α-germanium selenide by r²SCAN+D4 => total magnetic moment per atom 0.00 μ_B/atom
Sc2NiAl8 (P4/mmm), (001)-oriented surface, terminated by ScAl over 2 Al by r²SCAN => WF 3.74 eV
SrCuO2 (Cmcm) by r²SCAN+U => average volume per atom 14.3 Å^3/atom
CaHfN2 (I4_1/amd) by AM05 (remark: doubtful: it includes the strain energy of another functional's geometry) => formation energy from the elements -1.54 eV per atom